Simulation summary

NiAuIn (P63/mmc) by PET-OMat-S (machine-learned potential) → unit cell volume 102.9 Å³, number of formula units Z 2, volume per atom 17.15 Å³
CdHg2MgS4 (Cm, No. 8) by DFT (PBEsol) → conventional cell volume 391.0 Å³, number of formula units Z 2
CaMnSbO6 (P-31c, No. 163) by r2SCAN+U → volume of the conventional unit cell 225.0 Å³, number of formula units Z 2, volume per atom 12.50 Å³
ZnSnBi2 (I-42d, No. 122) by DFT (r2SCAN) → unit-cell volume 555.2 Å³, number of formula units Z 4, volume per atom 34.70 Å³
Hf3N4 (Pnma, No. 62) by DFT (PBEsol) → cell volume 332.8 Å³, number of atoms in the cell 28
ZrSe2 (P42/nmc, No. 137) by vdW-DF-cx → volume of the conventional unit cell (6 atoms) 143.5 Å³
Ga2AlSbAs2 (C222, No. 21) by DFT (r2SCAN) → unit cell volume (Z = 4) 486.7 Å³
LiNiAl2 (Fm-3m) by DFT (r2SCAN) → volume of the conventional unit cell (Z = 4) 199.9 Å³, volume per atom 12.50 Å³
RbKYTaO5 (P4/nmm, No. 129) by DFT (r2SCAN) → volume of the unit cell (Z = 2) 293.4 Å³, volume per atom 16.30 Å³
Na3Y4AgSe6S2 (P2/m, No. 10) by DFT (r2SCAN) → volume of the conventional unit cell 800.0 Å³, number of atoms in the cell 32
CaTlSeCl (R3m, No. 160) by rVV10 → conventional cell volume (hexagonal axes, 12 atoms) 357.0 Å³
C11H10O2 (P-1, No. 2) by r2SCAN+rVV10 → unit-cell volume (Z = 2) 403.9 Å³
In4BP5 (R3m) by DFT (r2SCAN) → unit cell volume (hexagonal axes, Z = 3) 691.3 Å³
Ga5AlN4As2 (Cm, No. 8) by DFT (r2SCAN) → cell volume (24 atoms) 344.8 Å³, volume per atom 14.37 Å³
InAlSb2 (P3m1, No. 156) by DFT (PBEsol) → conventional cell volume 381.3 Å³, number of formula units Z 3
sulvanite-type Cu3NbSe4 by PW91 → unit-cell volume 185.1 Å³, number of formula units Z 1